Q: What does r2SCAN give for GaAu8Ag2 (space group No. 12)?
A: The interband contribution to ε2 at 3 eV is 7.6 and the interband contribution to ε2 at 5 eV is 4.5.

Q: What does r2SCAN+rVV10 give for AgFr2AsS4 (space group No. 2)?
A: The average Bader charge of Fr is 0.83 e, the average Bader charge of Ag is 0.40 e, the average Bader charge of As is 1.19 e and the average Bader charge of S is -0.81 e.

Q: What does r2SCAN give for FeHf2P2 (space group No. 194)?
A: The maximum spin moment within an atomic sphere is 1.27 μ_B.

Task: estimate the PBEsol result for NbPt2 (space group Immm) (-1.6% biaxial strain in the (001) plane).
Answer: lowest zone-centre optic mode frequency (negative when imaginary) 114.9 cm⁻¹

Q: What does r2SCAN give for WMoHf2O10 (space group No. 6) (+0.5% equibiaxial strain in (001))?
A: The volume per atom is 12.9 Å³ per atom.

Task: estimate the r2SCAN result for La2Ni2GeAs (space group P-6m2).
Answer: incompressibility 98 GPa

Q: What does PBEsol give for the AlGa4As5 (100) surface (space group No. 44) (6.0 Å thin film)?
A: The surface IP is 5.10 eV.

Task: estimate the r2SCAN result for RuIr6Ga (space group P4/mmm).
Answer: n(Ru 4d) per atom summed over filled states 7.1, mean energy of the filled ruthenium 4d states measured from the Fermi level -3.69 eV, n(Ir 5d) per atom summed over filled states 7.9, mean energy of the filled iridium 5d states measured from the Fermi level -3.64 eV, n(Ga 4s) per atom summed over filled states 1.2 and mean energy of the filled gallium 4s states measured from the Fermi level -7.97 eV

Task: estimate the r2SCAN result for the Sn2Ir2Ca (110) surface (space group No. 129) (8.7 Å thin film).
Answer: D(E) averaged from about 0.2 eV below to about 0.2 eV above EF 0.512 states/eV per atom

Q: What does r2SCAN give for Sc2Se3 (space group No. 70) (600 K)?
A: The upper cut-off frequency enclosing 50% of the integrated spectral thermal conductivity κ(ω) is 45 cm⁻¹ and the upper cut-off frequency enclosing 90% of the integrated spectral thermal conductivity κ(ω) is 107 cm⁻¹.

Q: What does r2SCAN with HSE06 band edges give for an aluminum-on-magnesium antisite defect in olivine-type Al2MgS4 (in the growth environment that most promotes this defect) (remark: further charges may be stable)?
A: The formation energy at the VBM for charge state +1 is -2.28 eV.

Q: What does r2SCAN give for ScCoGe (space group Pnma)?
A: The average energy of a set of vacancies is 2.23 eV.

Q: What does r2SCAN+U give for W2GaNaO8 (space group No. 15)?
A: The rigidity modulus is 58 GPa and the E-modulus is 150 GPa.

Task: estimate the r2SCAN with HSE06 band edges result for Ti on Al's site in Al2S3 (space group I41/amd) (site 16h at 0 0.02 0.67, in the growth that favours it most).
Answer: formation energy (EF = Eg/2) 0.49 eV

Task: estimate the HSE06 result for YRbS4 (space group No. 125).
Answer: calculated minimum direct band gap 2.43 eV and calculated band-gap energy (incl. SOC) 2.02 eV

Task: estimate the r2SCAN+rVV10 result for amorphous Si62P30Y8 oxide (remark: a learned potential made the glass; this method failed its lab check; its conductivities tend to be low).
Answer: vibrational thermal conductivity at 100 K in the Allen–Feldman model 0.397 W/(m K), vibrational thermal conductivity at 150 K in the Allen–Feldman model 0.533 W/(m K), vibrational thermal conductivity at 200 K in the Allen–Feldman model 0.627 W/(m K), vibrational thermal conductivity at 250 K in the Allen–Feldman model 0.696 W/(m K), vibrational thermal conductivity at 400 K in the Allen–Feldman model 0.823 W/(m K) and vibrational thermal conductivity at 500 K in the Allen–Feldman model 0.872 W/(m K)

Task: estimate the r2SCAN result for SnGa5Ba5 (space group No. 187).
Answer: Fermi-level density of states 0.45 per eV per atom

Task: estimate the r2SCAN result for orthorhombic TiNd2O5.
Answer: hole–LO-phonon Fröhlich coupling αh 4.40, binding energy of the hole polaron 320 meV and averaged LO-phonon energy ELO 69 meV

Q: What does r2SCAN give for HfCrCuS4 (space group No. 10)?
A: The chromium electric field gradient (Vzz) is -1.13 ×10²¹ V/m², the asymmetry parameter of the electric field gradient at Cr is 0.97, the modulus of the chromium nuclear quadrupole coupling e²Qq/h is 4.11 MHz, the highest nuclear quadrupole resonance frequency of chromium is 2.36 MHz, the hafnium electric field gradient (Vzz) is -3.66 ×10²¹ V/m² and the asymmetry parameter of the electric field gradient at Hf is 0.10.

Q: What does r2SCAN+rVV10 give for RaSb2F12 (space group No. 5)?
A: The CBM effective mass is 0.84 m_0.

Task: estimate the r2SCAN+D3(BJ) result for an atomically thin sheet of Mo5Se9Te (space group No. 8) (thickness of 2 layers).
Answer: energy of cleavage 0.45 J/m2

Task: estimate the r2SCAN with HSE06 band edges result for silicon on the boron site in Ca2B6O11 (space group No. 14) (4e site, x = 0.01, y = 0.25, z = 0.99, in the growth limit that most favours the defect).
Answer: formation energy (EF = Eg/2) 0.78 eV

Q: What does r2SCAN+rVV10 give for IrTe2 (space group No. 5)?
A: The shortest Ir–Te bond length is 2.60 angstrom.

Q: What does HSE06 give for Ni2AgIO6 (space group No. 146) (+2% equibiaxial strain in (0001)) (remark: not the ground state)?
A: The volume per atom is 11.9 Å³ per atom.